Calculated properties

NaNpO2(AsO4) (P-1) / r2SCAN meta-GGA / effective mass mn* for electrons 11° away from [011] 2.8 m_e / effective mass mn* for electrons 23° away from [1−11] 4.7 m_e / effective electron mass at 17° to the a* axis 9.9 m_e
BeMgCdSSe2 (#25), 1/1 superlattice / PET-OMat-S (machine-learned potential) / modulus of rigidity (Hill average) 21.49 GPa / aggregate Young's modulus Y (VRH) 57.13 GPa / Poisson's ratio (Voigt–Reuss–Hill average) 0.329 / vL (polycrystal) 4.577 km s⁻¹ / S-wave velocity of the polycrystalline material 2.311 km s⁻¹ / θD from elastic constants 270.9 K
HfP2S6 (#43) / r2SCAN meta-GGA / bulk modulus B0 13 GPa
BaAuPuTe3 (Cmcm) / r2SCAN+rVV10 / atomic volume 32.3 Å³/atom
CrAuSn4 (P4/mcc) / r2SCAN meta-GGA / chromium 3d occupation number per atom 5.1 / mean energy of the filled chromium 3d states measured from the Fermi level -2.20 eV / gold 5d occupation number per atom 9.6 / mean energy of the filled gold 5d states measured from the Fermi level -4.87 eV / tin 5s occupation number per atom 1.6 / mean energy of the filled tin 5s states measured from the Fermi level -7.02 eV
silver zinc indium sulfide (AgZn2InS4) (#82) / r2SCAN meta-GGA / ρ 4.57 g/cm3 / signed distance to the hull of all other phases (positive above) 13 meV per atom / E_coh per atom 3.27 eV per atom
BaLaNO (#160) / r2SCAN+rVV10 / hole conductivity effective mass (directional harmonic mean) 1.107 m_e
intermetallic Lu5NiPb3 (#193) / r2SCAN meta-GGA / atomic volume 25.0 Å³/atom